Y3OsZn2 [No. 123]
functional: r2SCAN
energy of formation: -0.3 eV per atom

tetragonal Lu2Ge2O7
functional: r2SCAN
rms displacement along one axis at 0 K (Lu): 0.029 Å
rms displacement along one axis at 0 K (Ge): 0.034 Å
rms displacement along one axis at 0 K (O): 0.057 Å

LaMg3(110) (Fm-3m) deposited on Li3NbO4(110) (I-43m)
functional: r2SCAN+rVV10
remark: this method failed a lab check: work of separation
work of separation: 1.01 J/m²

CrNiRuRh [Pmmm]
functional: r2SCAN
quadrupole coupling size (Ni): 8.06 MHz
highest NQR line (Ni): 4.03 MHz
field gradient Vzz (Ru): -3.26 ×10²¹ V/m²
field gradient's asymmetry (Ru): 0.97
quadrupole coupling size (Ru): 36.3 MHz
highest NQR line (Ru): 9.65 MHz

KAsP2O8 [No. 148]
functional: r2SCAN shifted to the HSE06 gap
onset of direct absorption at 1 per μm: 5.81 eV
computed onset above band gap: 0.31 eV
onset of direct absorption at 10 per μm: 5.95 eV
direct absorption at 589 nm: 0.00 per μm
efficiency of an ideal solar cell 0.5 μm thick by direct absorption: 0.0 %

Tl3Ce3VSe8 [No. 166]
functional: r2SCAN+rVV10
computed band gap with spin-orbit coupling: 0.00 eV

La5AsS4 [No. 139]
functional: r2SCAN with the coupling to phonons
Sommerfeld coefficient γ in r2SCAN, with any correction for spin-orbit coupling: 14.80 mJ/(mol K²)

Hf2TiN3 [No. 164]
functional: r2SCAN
bulk modulus: 275 GPa

alpha-CrF4
functional: r2SCAN+U+rVV10 and HSE06
static permittivity: 5

Zr5Hg [No. 123]
functional: HSE06
lowest optical phonon at the zone centre (negative if imaginary): 65.14 cm⁻¹

ZrPt2SSe5 [No. 156]
functional: HSE06+D3(BJ)
bulk modulus: 60 GPa

Zr2Rh4Ir2B [No. 139]
functional: r2SCAN
states at Fermi level with spin-orbit coupling: 0.55 per eV per atom
cohesive energy with spin-orbit coupling: 6.57 eV/atom

BaCu2 [No. 191]
functional: MACE-MPA-0 (machine-learned potential)
shear modulus (Hill average): 18.62 GPa
Young's modulus (Hill average): 47.64 GPa
elastic constant C11: 66.08 GPa
elastic constant C12: 30.20 GPa
elastic constant C13: 23.00 GPa
elastic constant C33: 46.48 GPa

Ag6Te2Se [No. 12]
functional: HSE06 with spin–orbit coupling
undoped Seebeck coefficient (third, 300 K): 104 μV/K
undoped Seebeck coefficient (third, 600 K): -7 μV/K
undoped Seebeck coefficient (third, 900 K): -24 μV/K

V6MoIr [No. 38]
functional: r2SCAN
interband ε2 (3 eV): 26
interband ε2 (5 eV): 10

B6O3N4 [No. 43]
functional: r2SCAN
bulk modulus: 88 GPa

CaY2AlN [No. 123]
functional: r2SCAN
interband ε2 (3 eV): 12
interband ε2 (5 eV): 5.2

BaSrGa [No. 12]
functional: r2SCAN
plasma frequency: 2.96 eV
rms Fermi velocity: 4.41 ×10⁵ m/s
resistivity times mean free path: 26.3 ×10⁻¹⁶ Ω m²
lowest plasma frequency: 2.37 eV
highest plasma frequency: 3.41 eV
resistivity times mean free path along best axis: 20.7 ×10⁻¹⁶ Ω m²

WMoNi14 [No. 123]
functional: r2SCAN with spin–orbit coupling
spin magnetisation: 0.21 T

Ca2In2O5 [No. 46]
functional: r2SCAN
strongest Raman line: 633 cm-1
strongest Raman line percent of area: 37
strongest Raman line efficiency: 160 ×10⁻⁹ per cm per sr
total Raman efficiency: 440 ×10⁻⁹ per cm per sr
mean electronic permittivity: 3.91

Pt2Cu3Ga [Pmm2]
functional: r2SCAN
mean Bader basin volume (Pt): 18.1 Å³
mean Bader basin volume (Cu): 10.9 Å³
mean Bader basin volume (Ga): 11.0 Å³

Y6SeO12 [No. 148], electron transport
functional: r2SCAN with spin–orbit coupling
Seebeck coefficient at 300 K (doping 1e+18 per cm³): -501 μV/K
Seebeck coefficient at 300 K (doping 1e+19 per cm³): -305 μV/K
Seebeck coefficient at 300 K (doping 1e+20 per cm³): -132 μV/K
Seebeck coefficient at 300 K (doping 1e+21 per cm³): -39 μV/K

PuO(OH) [No. 11]
functional: r2SCAN
sizes of spin moments (with spin-orbit coupling, Pu): 4.20 μB

SrZr2N3 [No. 71]
functional: r2SCAN
plasma frequency: 3.08 eV
rms Fermi velocity: 3.94 ×10⁵ m/s
resistivity times mean free path: 23.5 ×10⁻¹⁶ Ω m²
lowest plasma frequency: 2.55 eV
highest plasma frequency: 3.41 eV
resistivity times mean free path along best axis: 18.2 ×10⁻¹⁶ Ω m²